Computed values

[vdW-DF3-opt2] alpha-Cs3Sb2Cl9 (P321, No. 150): cell volume V (14 atoms) = 446.2 Å³
[PET-OMAD-S (machine-learned potential)] Pt6GeSi2 (Cmcm): cell volume V = 563.4 Å³, number of formula units Z = 4
[MACE-MPA-0+D3(BJ) (machine-learned potential)] GaAlO3 (R-3, No. 148): cell volume V (hexagonal axes, 30 atoms) = 275.3 Å³
[r²SCAN] CsPtH (Cmcm, No. 63): cell volume V = 315.2 Å³, number of atoms in the cell = 12